| compound | symmetry | system | functional | result | experiment |
|---|---|---|---|---|---|
| Ag1 Pd1 Rh1 Ta1 | Pmmm, no. 47 | - | r²SCAN | lowest zone-center optical phonon frequency (negative if imaginary) 85.63 cm^-1 | - |
| ZnCd4SeTe4 | Imm2 | - | GGA-PBEsol | lowest zone-center optical phonon frequency (negative if imaginary) 29.00 cm^-1 | - |
| Cd2 S1 Se4 Zn3 | R3m, no. 160 | (11$\bar{2}$0) biaxial strain, ε = -4.5% | Stillinger-Weber (force field) | lowest zone-center optical phonon frequency (negative if imaginary) 47.40 cm^-1 | - |
| Al2 In1 N4 Sc1 | P$\bar{4}$m2, no. 115 | - | GGA-PBEsol | lowest zone-center optical phonon frequency (negative if imaginary) 118.2 cm^-1; average ε$_{∞}$ 5.955; directionally averaged long-wavelength refractive index 2.440 | - |
| Co1 Ir1 Nb1 Ru1 | Pmmm, no. 47 | at 6 GPa | r²SCAN | lowest zone-center optical phonon frequency (negative if imaginary) 149.6 cm^-1 | - |
| Nb1 Pt1 | P4/mmm, no. 123 | - | AM05 | lowest zone-center optical phonon frequency (negative if imaginary) 146.0 cm^-1 | - |
| C1 Ge3 Si4 | P$\bar{4}$m2, no. 115 | - | r²SCAN | lowest zone-center optical phonon frequency (negative if imaginary) 91.45 cm^-1 | - |
| Mo1 N4 Ti3 | Pmmm, no. 47 | - | MACE-MPA-0 (machine-learned potential) | lowest zone-center optical phonon frequency (negative if imaginary) 18.88 cm^-1 | - |
| Co2 Pd1 Pt1 Si2 | P4mm, no. 99 | under uniaxial strain of +2.25% in the [110] direction | GGA-PBEsol | lowest zone-center optical phonon frequency (negative if imaginary) 88.62 cm^-1 | - |
| Hg1 Mg1 Se4 Zn2 | P$\bar{4}$m2, no. 115 | - | WC | lowest zone-center optical phonon frequency (negative if imaginary) 26.25 cm^-1 | - |
| Ir2CuAl | P4mm | - | HSE | lowest zone-center optical phonon frequency (negative if imaginary) 103.6 cm^-1 | - |
| Au2 Cs1 F8 Li1 | Imm2, no. 44 | - | GGA-PBEsol | lowest zone-center optical phonon frequency (negative if imaginary) -201.4 cm^-1; average ε$_{∞}$ 2.425; directionally averaged long-wavelength refractive index 1.557 | - |
| O6 Sr2 Ti1 Zr1 | C2/m, no. 12 | (001) biaxial strain, ε = +0.8% | r2SCAN+D3(BJ)-ATM | lowest zone-center optical phonon frequency (negative if imaginary) 47.86 cm^-1; average ε$_{∞}$ 4.839; directionally averaged long-wavelength refractive index 2.200 | - |
| Hg1 S4 Te2 Zn5 | R3, no. 146 | - | HSE | lowest zone-center optical phonon frequency (negative if imaginary) 42.62 cm^-1 | - |
| La1 Pt2 Sc1 Zn1 | I$\bar{4}$m2, no. 119 | +3% biaxial strain parallel to (001), zero out-of-plane strain | HSE | lowest zone-center optical phonon frequency (negative if imaginary) 58.85 cm^-1 | - |
| GaAlN2 | P4/mmm | at 12 GPa | PET-OMat-S (machine-learned potential) | lowest zone-center optical phonon frequency (negative if imaginary) 223.3 cm^-1 | - |
| Cl2 S1 Sr2 | R$\bar{3}$m, no. 166 | - | vdW-DF3-opt2 | lowest zone-center optical phonon frequency (negative if imaginary) 70.33 cm^-1 | - |
| Cl1 H2 Lu1 S2 | P2$_{1}$/m, no. 11 | - | HSE | lowest zone-center optical phonon frequency (negative if imaginary) 63.66 cm^-1 | - |
| In1 O2 Ti4 Zn1 | P$\bar{6}$m2, no. 187 | (10$\bar{1}$0) biaxial strain, ε = +2.4% | r²SCAN | lowest zone-center optical phonon frequency (negative if imaginary) 65.66 cm^-1 | - |
| C49 titanium disilicide | Cmcm, no. 63 | under uniaxial strain of +4.5% in the [001] direction | GGA-PBEsol | lowest zone-center optical phonon frequency (negative if imaginary) 186.9 cm^-1 | - |
| NbAl | Fd-3m | on the lattice of WAl | r²SCAN | lowest zone-center optical phonon frequency (negative if imaginary) 232.5 cm^-1; λ$_{e}$-ph 0.428; mean free path l$_{e}$ of conduction electrons at room temperature 6.080 nm | - |
| Cd2 S1 Te2 Zn1 | P3m1, no. 156 | - | N12 | lowest zone-center optical phonon frequency (negative if imaginary) 25.09 cm^-1 | - |
| Sr2CaInO | P4/mmm | - | HSE12s | lowest zone-center optical phonon frequency (negative if imaginary) 71.94 cm^-1 | - |
| Ga2 Pd1 Pt1 Ti2 | P$\bar{6}$m2, no. 187 | at 12 GPa | GGA-PBEsol | lowest zone-center optical phonon frequency (negative if imaginary) 66.96 cm^-1 | - |
| strontium hafnium oxide | R$\bar{3}$, no. 148 | +2% biaxial strain parallel to (0001), zero out-of-plane strain | GGA-PBEsol | lowest zone-center optical phonon frequency (negative if imaginary) 107.5 cm^-1; average ε$_{∞}$ 3.928; directionally averaged long-wavelength refractive index 1.982; refractive index difference n$_{e}$ − n$_{o}$ -0.113 | - |
| Ba1 Cr1 F6 | R$\bar{3}$m, no. 166 | at 8 GPa | GGA-PBEsol | lowest zone-center optical phonon frequency (negative if imaginary) -75.28 cm^-1 | - |
| Al4 P1 Sb3 | R3m, no. 160 | - | r²SCAN | lowest zone-center optical phonon frequency (negative if imaginary) 46.84 cm^-1 | - |
| Br1 Te1 Tl3 | C2/m, no. 12 | - | GGA-PBEsol | lowest zone-center optical phonon frequency (negative if imaginary) 16.57 cm^-1 | - |
| Ba1 Cu1 Se3 Y1 | P2$_{1}$/m, no. 11 | - | r²SCAN | lowest zone-center optical phonon frequency (negative if imaginary) 47.99 cm^-1; orientation-averaged phonon thermal conductivity at room temperature 1.392 W/(m·K); isotopically pure lattice thermal conductivity κ$_{pure}$ at room temperature, averaged over x, y and z 1.399 W/(m·K) | - |
| dialuminum tritelluride | R$\bar{3}$m, no. 166 | - | LDA | lowest zone-center optical phonon frequency (negative if imaginary) -55.98 cm^-1 | - |
| zinc silicon nitride | I$\bar{4}$2d, no. 122 | (110) biaxial strain, ε = -2% | r²SCAN | lowest zone-center optical phonon frequency (negative if imaginary) 184.9 cm^-1; average ε$_{∞}$ 4.818; directionally averaged long-wavelength refractive index 2.195 | ZnSiN2 (Pna21): refractive index = 2.18 (film, at 676.4 nm, in the basal plane, TM guided mode, assumed to be n_y) |
| Li1 Mg2 Ni1 | P4/mmm, no. 123 | - | GGA-PBEsol | lowest zone-center optical phonon frequency (negative if imaginary) 114.9 cm^-1; ρ$_{ph}$(300 K) in the ab plane 12.62 uOhm cm; phonon-limited resistivity along the c axis at room temperature 17.28 uOhm cm; λ$_{e}$-ph 0.366; mean free path l$_{e}$ of conduction electrons at room temperature 7.754 nm | - |